* tetragonal zircon BiVO4 (I41/amd), holes: r²SCAN + spin-orbit coupling Seebeck coefficient (1e+18 cm⁻³ doping, 600 K) 664 μV K⁻¹, Seebeck coefficient (1e+19 cm⁻³ doping, 600 K) 467 μV K⁻¹, Seebeck coefficient (1e+20 cm⁻³ doping, 600 K) 274 μV K⁻¹, Seebeck coefficient (1e+21 cm⁻³ doping, 600 K) 115 μV K⁻¹
* barium tetragermanate-type BaSi4O9 (P321): r²SCAN rms thermal displacement of Ba atoms parallel to c at 298 K 0.103 Å, u_rms,⊥c(Ba, 298 K) 0.081 Å, rms thermal displacement of Si atoms parallel to c at 298 K 0.058 Å, u_rms,⊥c(Si, 298 K) 0.059 Å, rms thermal displacement of O atoms parallel to c at 298 K 0.076 Å, u_rms,⊥c(O, 298 K) 0.074 Å